DFT results

r2SCAN gives Hg2MnZnS2Se2 (space group P1) a net magnetic moment μ of 0.00 Bohr magnetons per atom.
HSE06 predicts that InAl$_{4}$PAs$_{4}$ (space group #160) (uniaxially strained by -1.5% along [0001]) has a calculated band gap E$_{g}$ of 1.53 eV.